* stannite CZGSe, Sn atom occupying a Cu lattice site (Sn_Cu), sublattice concentration 1/8: HSE06 hybrid DFT (remark: doubtful: it includes the strain energy of another functional's geometry) ΔE_sub 2.50 eV
* B2 nickel monoaluminide [Pm-3m, cubic], Re atom occupying a Ni lattice site (Re_Ni), sublattice concentration 1/16: r2SCAN meta-GGA ΔE_sub 1.33 eV
* rubidium tetrachloromanganate(II) [I4/mmm, tetragonal], O atom occupying a Cl lattice site (O_Cl) (next to 1 Mn), sublattice concentration 1/16: r2SCAN+rVV10 (remark: doubtful: it includes the strain energy of another functional's geometry) ΔE_sub 1.61 eV
* Y2Co3ZnGe4 [C222, orthorhombic], Lu atom occupying an Y lattice site (Lu_Y), sublattice concentration 1/6: PET-OMat-S (machine-learned potential) ΔE_sub 0.26 eV
* Ti4GaGeN2 [P-6m2, hexagonal], Zn atom occupying a Ga lattice site (Zn_Ga), sublattice concentration 1/4: MACE-MPA-0 (machine-learned potential) ΔE_sub 0.61 eV
* TaC [P63/mmc], Mo substituting for Ta, 1 in 18: r2SCAN meta-GGA ΔE_sub 0.96 eV
* Pd7ZnAs2Te2 [C2/m, monoclinic], In atom occupying a Pd lattice site (In_Pd) (6-fold site), sublattice concentration 1/28: HSE06 hybrid DFT (remark: doubtful: it includes the strain energy of another functional's geometry) ΔE_sub 0.64 eV
* Ta3ZnC2 [P63/mmc, hexagonal], Ti atom occupying a Ta lattice site (Ti_Ta) (6-fold site), sublattice concentration 1/24: PET-OMAD-S (machine-learned potential) ΔE_sub -0.88 eV
* Zr3S2Se4 [P3m1, trigonal], Sb atom occupying a Se lattice site (Sb_Se) (site 4 of 4), sublattice concentration 1/16: DFT-LDA (remark: doubtful: it includes the strain energy of another functional's geometry) ΔE_sub 2.25 eV
* mitrofanovite Pt3Te4 [R-3m], Se substituting for Te (site 2 of 2), 1 in 16: rVV10 ΔE_sub 0.09 eV
* Ta3Al2C [P4132], Cl substituting for C, 1 in 4: AM05 ΔE_sub 3.04 eV
* In5AlN4As2 [P3m1, trigonal], Pb atom occupying an In lattice site (Pb_In) (site 1 of 5), sublattice concentration 1/15: MS0 (remark: doubtful: it includes the strain energy of another functional's geometry) ΔE_sub 0.79 eV